{"formula": "AlGaK2Te4", "sg": "P42/mcm", "xc": "G0W0 from r2SCAN (with r2SCAN's spin-orbit coupling added)", "theoretical min. direct gap (G0W0, incl. SOC) [eV]": 2.28, "lowest direct bandgap relative to the fundamental bandgap (one-shot GW with spin-orbit interaction) [eV]": 0.00}